compound  space group  system  method  result
Ta2Co  I4/mcm, #140  -  PBEsol+DMFT  Sommerfeld parameter γ 5.943 mJ/(mol K²)
CeCrOSe2  C2/m, #12  -  r2SCAN  convex hull distance ΔE_hull 0.0 meV per atom; atomisation energy per atom 5.19 eV atom⁻¹; density of states at the Fermi energy 0.45 per eV per atom; γ_band 5.25 mJ/(mol K²); D_calc 6.49 g cm⁻³
MgZn3Al2  C2/c  -  r2SCAN  convex hull distance ΔE_hull 117 meV per atom; atomisation energy per atom 2.19 eV atom⁻¹; density of states at the Fermi energy 0.29 per eV per atom; γ_band 4.14 mJ/(mol K²); D_calc 4.72 g cm⁻³
Ba2Sr4Y3W6N18  Immm, #71  -  r²SCAN, harmonic  r2SCAN ratio of the top to the bottom of the first phonon gap (1 if gapless) 1; r2SCAN ZPE 61.1 meV per atom; lattice vibrational entropy (r2SCAN, T = 298 K) 742 J/(mol K)
BaRh2Zn3  Cmcm  -  r2SCAN  convex hull distance ΔE_hull 0.0 meV per atom; atomisation energy per atom 3.32 eV atom⁻¹; density of states at the Fermi energy 0.36 per eV per atom; γ_band 5.16 mJ/(mol K²); D_calc 7.71 g cm⁻³
Eu2GaO3F  P4/nmm  -  r2SCAN  convex hull distance ΔE_hull 92 meV per atom; atomisation energy per atom 5.32 eV atom⁻¹; density of states at the Fermi energy 0.22 per eV per atom; γ_band 3.64 mJ/(mol K²); D_calc 7.68 g cm⁻³
Sr4H5F3  P-43m, #215  -  PBEsol  ⟨ε∞⟩ 3.078; linear CTE α_avg (300 K) 15.73 ppm/K; macroscopic Grüneisen parameter at 300 K 1.358; molar heat capacity at constant pressure and 300 K 206.8 J/(mol K); entropy at 298.15 K 244.3 J/(mol K); long-wavelength refractive index n∞ averaged over polarisation directions 1.754
SmCoSi2  Cmcm  -  a learned potential, harmonic, on a structure that the potential relaxed and DFT didn't  first phononic band gap edge ratio from a machine-learned interatomic potential (upper/lower, 1 when there is no gap) 1; EZP (ML potential) 40.6 meV per atom; S_vib (298 K, MLIP) 113.6 J/(mol K)
Ti7Ga3  C2/m  -  r2SCAN  convex hull distance ΔE_hull 57 meV per atom; atomisation energy per atom 4.49 eV atom⁻¹; density of states at the Fermi energy 0.78 per eV per atom; γ_band 18.4 mJ/(mol K²); D_calc 5.54 g cm⁻³
ZrNiCuAl  P-3m1  -  PBEsol+DMFT  Sommerfeld parameter γ 6.144 mJ/(mol K²)
Y10Sb3Te3  P-62m, #189  -  r²SCAN+rVV10  convex hull distance ΔE_hull 39 meV per atom; atomisation energy per atom 4.83 eV atom⁻¹; density of states at the Fermi energy 0.47 per eV per atom; γ_band 17.6 mJ/(mol K²); D_calc 6.26 g cm⁻³; formation energy with SOC -1.122 eV atom⁻¹
spinel AgIn5S8  -  element: Ag, at: L  r²SCAN, harmonic, at constant volume  constant-volume heat capacity at 298 K (r2SCAN, harmonic approximation) 322 J/(mol K)